Simulation summary

Calculations on MgCrP2O7 (P-1) with r2SCAN+U yield a theoretical least direct gap of 2.85 eV.